First-principles data

r2SCAN+U run on Eu2PuMoO6 (No. 12) finished: net magnetic moment = 20.0 μB per formula unit
PBEsol+SOC run on Fe3Co4Ge (No. 123) finished: net moment = 14.42 μB/formula unit
r2SCAN meta-GGA run on MgRu5Ga6 (No. 71) finished: total magnetic moment = 0.00 μB per formula unit
DFT-LDA run on YZrFe4 (No. 216) finished: magnetic moment per formula unit = 5.56 μB
HSE06+D3(BJ) run on Nb2V2S5Te3 (No. 6) (remark: another spin order may be lower) finished: net magnetic moment = 4.00 μB/formula unit
r2SCANh run on MgHg15Cd16O32 (No. 12) finished: total spin moment per formula unit = 0.00 μB
GGA-PBEsol run on RuCoGeSi (No. 4) (remark: another spin order may be lower) finished: total magnetic moment = 0.89 μB/formula unit
HSE06 hybrid DFT run on CuNi2O3 (No. 40) finished: net magnetic moment = 0.00 μB per formula unit
r2SCAN meta-GGA run on Sc5NbN6 (No. 12) finished: magnetic moment = 0.00 μB/formula unit
r2SCAN meta-GGA run on Sc2OTe2 (No. 12) finished: total spin moment per formula unit = 0.00 μB
r2SCAN meta-GGA run on BeAl2C2 (P-3m1) finished: total spin moment = 0.00 μB/formula unit
HSE06 hybrid DFT run on Mn2Mo3O8 (P63mc) finished: total magnetic moment per formula unit = 0.00 μB